DFT results

Calculations on SnTiS2Se2 (space group P3m1) with r2SCAN+rVV10 yield a conventional cell volume of 275.6 Å³ and a number of atoms in the cell of 12.
Calculations on MgWN2 (space group P63/mmc) with r2SCANh yield a cell volume (Z = 2) of 76.88 Å³.
With PBEsol, we obtain for Sc2GaS (space group P6_3/mmc) a unit-cell volume of 150.1 Å³ and a number of atoms in the cell of 8.
Calculations on Mg2Cd2Te3Se (space group C2) with HSE06 yield a unit-cell volume of 522.7 Å³ and a number of formula units Z of 2.
Calculations on Sc3TiNi2 (space group Fd-3m) with r²SCAN yield a unit cell volume of 1661 Å³, a number of atoms in the cell of 96 and a volume per atom of 17.30 Å³.
Calculations on lutetium oxyiodide (space group P4/nmm) with r2SCAN+rVV10 yield a cell volume V of 135.2 Å³ and a number of formula units Z of 2.
With MEAM (force field), we obtain for Ni5Al3 (space group Pbam) (remark: doubtful: it relaxed to a cell whose proportions differ from the given one's by over 8%) a cell volume V of 187.0 Å³ and a number of atoms in the cell of 16.
With r²SCAN, we obtain for CeHO (space group P4/nmm) a unit-cell volume (24 atoms) of 352.6 Å³.
Calculations on Ba2BiTaO6 (space group P4/mmm) with r²SCAN yield a cell volume V of 158.8 Å³ and a number of atoms in the cell of 10.
Calculations on BiCu3Se4 (space group Pmn21) with r²SCAN yield a unit cell volume of 373.1 Å³ and a number of atoms in the cell of 16.
With r²SCAN, we obtain for Zr3In4 (space group P4/mbm) a unit-cell volume (14 atoms) of 333.1 Å³.
Calculations on Mg2CdWTe6 (space group Imm2) with PBEsol yield a unit cell volume of 729.1 Å³ and a number of formula units Z of 2.
With r²SCAN, we obtain for sodium thioarsenite (space group P2_13) a volume of the unit cell (28 atoms) of 621.3 Å³.
Calculations on SrCa3Rh (space group Pm-3m) with BEEF-vdW yield a volume of the conventional unit cell of 185.8 Å³ and a number of atoms in the cell of 5.
With SevenNet-l3i5 (machine-learned potential), we obtain for ordered In0.5Al0.5P0.5Sb0.5 (space group P3m1) a volume of the conventional unit cell of 111.1 Å³ and a number of atoms in the cell of 4.
With PBE, we obtain for lithium aluminate (space group R3m) a conventional cell volume (hexagonal axes, Z = 9) of 300.2 Å³.
With r²SCAN, we obtain for K2CdAu2(CN)6 (space group C2/m) a cell volume V (Z = 2) of 683.7 Å³ and a volume per atom of 20.11 Å³.
Calculations on La3InN2 (space group P63/mmc) with PBEsol yield a unit cell volume of 270.1 Å³ and a number of atoms in the cell of 12.
With PBEsol+D3(BJ), we obtain for InAlPBi (space group P3m1) a cell volume V of 107.5 Å³, a number of formula units Z of 1 and a volume per atom of 26.88 Å³.
Calculations on orthorhombic La-123 with CHGNet 0.3.0 (machine-learned potential) yield a unit cell volume of 185.0 Å³ and a number of atoms in the cell of 13.
Calculations on Ag2MgSnSe4 (space group I-42m) with r2SCAN+rVV10 yield a volume of the unit cell (Z = 2) of 431.5 Å³ and a volume per atom of 26.97 Å³.
Calculations on Sc2BiS (space group R-3m) with r²SCAN yield a cell volume V (hexagonal axes) of 263.3 Å³, a number of formula units Z of 3 and a volume per atom of 21.94 Å³.
With r²SCAN, we obtain for PbSb3 (space group R-3m) a unit-cell volume (hexagonal axes) of 781.8 Å³ and a number of atoms in the cell of 24.
With r²SCAN, we obtain for tetrataenite (NiFe) a conventional cell volume of 22.29 Å³ and a number of atoms in the cell of 2.
Calculations on MnGe2 (space group C2/m) with r²SCAN yield a cell volume of 195.0 Å³, a number of atoms in the cell of 12 and a volume per atom of 16.25 Å³.
With r2SCAN+rVV10, we obtain for NaP4N7 (space group C2/c) a volume of the unit cell (48 atoms) of 522.2 Å³.
With r2SCAN+rVV10, we obtain for BP3O6N2 (space group C2) a cell volume V (Z = 2) of 260.6 Å³.
With r2SCAN+U, we obtain for Rb2NiPdF6 (space group Pmma) a unit cell volume of 293.6 Å³ and a number of atoms in the cell of 20.
With SevenNet-l3i5 (machine-learned potential), we obtain for zinc diselenite (space group C2/c) a cell volume (32 atoms) of 455.1 Å³ and a volume per atom of 14.22 Å³.
With HSEsol, we obtain for RhTaO4 (space group P2/c) a cell volume V of 259.2 Å³ and a number of atoms in the cell of 24.
Calculations on MnNi2Zn4 (space group R-3m) with MACE-MPA-0 (machine-learned potential) yield a cell volume (hexagonal axes, Z = 3) of 280.4 Å³.
With optB88-vdW, we obtain for Ti2TaWC4 (space group P2/m) a unit-cell volume of 84.17 Å³, a number of atoms in the cell of 8 and a volume per atom of 10.52 Å³.